Simulation summary

## trigonal CrTiSiC<sub>3</sub> (space group No. 156), on the lattice of WTiSiC3
GGA-PBEsol results
remark: without LO-TO splitting
highest zone-center phonon frequency: 708 cm-1

## orthorhombic Hf<sub>2</sub>Si<sub>2</sub>CGe<sub>3</sub> (space group No. 35)
PET-OMAD-S (machine-learned potential) results
remark: without LO-TO splitting
highest zone-center phonon frequency: 740 cm-1

## orthorhombic W<sub>5</sub>Ag (space group No. 65), -2% biaxial strain in the (001) plane
EAM (force field) results
remark: without LO-TO splitting
highest zone-center phonon frequency: 233 cm-1

## hexagonal Co<sub>2</sub>Ni<sub>2</sub>GaSb (space group No. 187)
MACE-MPA-0 (machine-learned potential) results
remark: without LO-TO splitting
highest zone-center phonon frequency: 280 cm-1